Computed values

1. Gd1 Hf1 I5 Te1 (P1): r2SCAN meta-GGA cell volume V 342.5 Å³, number of atoms in the cell 8
2. Fe1 Ni1 Pd1 (P-6m2): DFT (PBEsol) cell volume V (3 atoms) 37.02 Å³, volume per atom 12.34 Å³
3. Cl2 I2 Pd1 Rb2 (Pmm2): r2SCAN+rVV10 volume of the conventional unit cell (7 atoms) 260.1 Å³, volume per atom 37.16 Å³
4. Cu2HfTe3 (C2/m): r2SCAN meta-GGA cell volume V 601.9 Å³, number of atoms in the cell 24
5. Au1 Ga1 Ni2 (P4/mmm): SevenNet-0 (machine-learned potential) conventional cell volume (4 atoms) 53.67 Å³, volume per atom 13.42 Å³
6. La4 O30 Si4 Ti9 (C2/m): r2SCAN meta-GGA cell volume V 1108 Å³, number of formula units Z 2, volume per atom 11.79 Å³
7. Cs1 H1 Sn1 (P2₁/m): r2SCAN meta-GGA unit-cell volume (Z = 2) 206.2 Å³
8. Ge3 Pb1 Te4 (Pm): PET-OMat-S (machine-learned potential) conventional cell volume (8 atoms) 243.5 Å³
9. Ba1 Cu2 Li1 P2 (P-3m1): r2SCAN meta-GGA cell volume (Z = 1) 105.8 Å³, volume per atom 17.64 Å³
10. LiTaIrIn (F-43m): SCAN cell volume V (16 atoms) 245.7 Å³
11. LiAl2 (P63/mmc): r2SCAN meta-GGA unit-cell volume (Z = 4) 217.8 Å³
12. Mg1 O2 Zn1 (R3m): DFT (PBEsol) unit-cell volume (hexagonal axes) 285.0 Å³, number of formula units Z 6, volume per atom 11.88 Å³